Computed values

| crystal | space group | method | largest paramagnetic-state d-shell local moment at long times [Bohr magnetons] | largest instantaneous d-shell magnetic moment [Bohr magnetons] | quasi-particle mass in units of the bare band mass |
|---|---|---|---|---|---|
| orthorhombic W2NbSi6 | Fmmm | PBEsol+DMFT | 0.073 | 1.694 | 1.030 |